Within r²SCAN+rVV10, CdRbS3Sb in P2_1/m is found to have a formation energy per atom of -0.78 eV atom⁻¹.
amorphous zirconium-tantalum-copper (71 at.% Zr, 19 at.% Ta and 10 at.% Cu) was studied in r²SCAN (remark: a learned potential made the glass; some cells are partly ordered; this method failed its lab check), where its total thermal conductivity κ_tot at 600 K equals 10.8 W m⁻¹ K⁻¹.
BiRbSr in P4/nmm was studied in PET-OMat-S (machine-learned potential), where its formation energy per atom equals -0.66 eV atom⁻¹.
Within r²SCAN with HSE06 band edges, Ga vacancy in chalcopyrite GaAlAs2 in I-42d is found to have a zero-phonon line (ZPL) for hole capture at q = -3 of 1.22 eV, a relaxation energy E_rel (hole capture, initial charge -3) of 0.16 eV, a mean phonon energy ħω for hole capture at q = -3 of 28 meV, a lower bound on the Huang–Rhys factor S for hole capture in charge state -3 of 5.8, a classical barrier ΔEb for non-radiative hole capture in the -3 charge state of 1.73 eV and an Eem (radiative h⁺ capture, initial charge -3) of 1.06 eV.
Within r²SCAN+rVV10, CaRhBi2 in Cmcm is found to have a zz component of the Bi electric-field-gradient tensor in its principal axis system of 44.7 ×10²¹ V/m², a ηQ(Bi) of 0.10, an absolute value of the nuclear quadrupole coupling constant of bismuth of 456 MHz and a highest Bi NQR frequency of 76.0 MHz.
Within r²SCAN, MgO6SnTe in P-31c is found to have a shortest Te–O bond length of 1.93 Å, a shortest Sn–O bond length of 2.06 Å and a shortest Mg–O bond length of 2.18 Å.
In substituting for Sn (site 2 of 2) in Sn3Si5 in I-42m (1 in 15) was studied in LDA, where its calculated widest DOS gap near the Fermi level EF equals 0.503 eV and its calculated ε(lowest unoccupied) − ε(highest occupied) equals 0.000 eV.
Within HSE06+SOC, positive charge carriers (holes) in GaSnSr in P6_3/mmc is found to have a thermoelectric power at 600 K and a carrier density of 1e+18 cm⁻³ of -15 μV K⁻¹, a thermoelectric power at 600 K and a carrier density of 1e+19 cm⁻³ of -15 μV K⁻¹, a thermoelectric power at 600 K and a carrier density of 1e+20 cm⁻³ of -15 μV K⁻¹ and a thermoelectric power at 600 K and a carrier density of 1e+21 cm⁻³ of -4 μV K⁻¹.